Calculated properties

We ran AK13 on Cs1 Hf1 Li2 Rb1 Se4 (P2, no. 3) and found that its theoretical band gap is 3.7 eV. We ran HSE06 on chalcopyrite GaSb0.5As0.5 and found that its theoretical band gap is 1.1 eV. In experiments on GaSb0.5As0.5 (alloy, F-43m), the band gap is 0.81 eV. We ran G0W0 with spin-orbit coupling on Ag1 Cd1 I1 Te1 (P3m1, no. 156) and found that its theoretical band gap is 1.9 eV. We ran r2SCAN on AgPd4Sn (F-43m) and found that its theoretical band gap is 0.0 eV.